Computed values

Q: What does DFT (LDA) give for zinc silicon nitride [P-6m2, #187]?
A: The unit cell volume is 44.25 Å³, the number of atoms in the cell is 4 and the volume per atom is 11.06 Å³.

Q: What does r2SCAN+rVV10 give for thallium palladium tin selenide (Tl2PdSnSe4) [I4/mcm, #140]?
A: The volume of the unit cell (Z = 4) is 862.7 Å³ and the volume per atom is 26.96 Å³.

Task: estimate the revPBE result for chalcopyrite copper aluminum diselenide.
Answer: unit cell volume 364.3 Å³, number of atoms in the cell 16 and volume per atom 22.77 Å³

Task: estimate the DFT (r2SCAN) result for ruthenium germanide (Ru3Ge7) [Im-3m, #229].
Answer: conventional cell volume 653.6 Å³, number of atoms in the cell 40 and volume per atom 16.34 Å³

Task: estimate the RPBE result for Co4HfNbSi4 [Cmmm].
Answer: cell volume V (Z = 2) 267.7 Å³

Task: estimate the r2SCAN+U result for CaFeP2O7 [P21/c].
Answer: unit-cell volume (Z = 4) 523.2 Å³

Task: estimate the optPBE-vdW result for HfSn2 [I4/mcm].
Answer: unit-cell volume (12 atoms) 314.4 Å³

Q: What does hybrid DFT (HSE06) give for pyrite-type nickel disulfide [Pa-3, #205]?
A: The volume of the conventional unit cell (12 atoms) is 189.5 Å³.